First-principles data

[r2SCAN] Y3Ga5O12 (Ia-3d): cell volume (Z = 8) = 1853 Å³
[SevenNet-l3i5 (machine-learned potential)] MgCdZn2S4 (P3m1): cell volume = 179.2 Å³, number of formula units Z = 1
[r2SCAN+rVV10] monoclinic AlTiS3 (C2/m): volume of the conventional unit cell (Z = 16) = 1446 Å³
[PET-OMAD-S (machine-learned potential)] rocksalt scandium nitride (Fm-3m): conventional cell volume = 89.09 Å³, number of formula units Z = 4, volume per atom = 11.14 Å³
[LDA] tetragonal Cs2MgBr2Cl2 (I4/mmm): volume of the conventional unit cell (Z = 2) = 427.6 Å³, volume per atom = 30.54 Å³
[PET-OMAD-S (machine-learned potential)] orthorhombic Cs6Cl5Br (Cmmm): conventional cell volume (Z = 2) = 823.3 Å³, volume per atom = 34.30 Å³
[PBE+U] rhombohedral Sr3IrCrO6 (R-3c): unit cell volume (hexagonal axes, 66 atoms) = 911.5 Å³, volume per atom = 13.81 Å³
[PBE] CuGaO2 (P4/mmm): unit cell volume (4 atoms) = 41.72 Å³, volume per atom = 10.43 Å³
[PBEsol] rocksalt scandium phosphide: volume of the conventional unit cell (Z = 4) = 144.4 Å³
[PET-MAD-S 1.6 (machine-learned potential)] monoclinic Sc4AlN5 (C2/m): unit-cell volume = 214.0 Å³, number of atoms in the cell = 20
[PBEsol] tetragonal ZrNiGe (P4/nmm): unit cell volume (Z = 2) = 92.65 Å³, volume per atom = 15.44 Å³
[PBEsol] tetragonal ZrRu2Si2 (I4/mmm): cell volume (10 atoms) = 153.1 Å³
[HSE06+D3(BJ)] ZrSe2 (R-3m): volume of the conventional unit cell (hexagonal axes) = 220.4 Å³, number of atoms in the cell = 9
[r2SCAN] PbBiO(AsO4) (C2/m): unit-cell volume = 481.9 Å³, number of atoms in the cell = 32
[r2SCAN+rVV10] monoclinic CsKCdBr4 (P2_1/m): unit cell volume = 520.2 Å³, number of atoms in the cell = 14
[MACE-MPA-0 (machine-learned potential)] hexagonal Nb6GaAl (P-6m2): unit cell volume = 139.3 Å³, number of formula units Z = 1
[r2SCAN+rVV10] rhombohedral KDyS2 (R-3m): cell volume V (hexagonal axes, Z = 3) = 304.4 Å³
[HSE06] orthorhombic HfO2 (hafnia) (Pca2_1): unit-cell volume = 133.6 Å³, number of atoms in the cell = 12
[r2SCAN+rVV10+SOC] rhombohedral Li2TlSbBr6 (R-3): cell volume V (hexagonal axes) = 951.5 Å³, number of formula units Z = 3
[r2SCAN] orthorhombic HfPdAg (Cmcm): unit cell volume (12 atoms) = 210.6 Å³, volume per atom = 17.55 Å³
[r2SCAN] CaTi2Ir3 (P4/mmm): unit cell volume (Z = 1) = 99.29 Å³
[r2SCAN+rVV10] SrYInBr6 (P-31c): conventional cell volume (18 atoms) = 663.3 Å³
[PET-OMat-S (machine-learned potential)] Sr2CuGa (R3m): volume of the conventional unit cell (hexagonal axes) = 403.3 Å³, number of formula units Z = 3, volume per atom = 33.61 Å³
[r2SCAN+rVV10] orthorhombic Ba(SeH)2 (Pnma): unit-cell volume = 510.8 Å³, number of atoms in the cell = 20, volume per atom = 25.54 Å³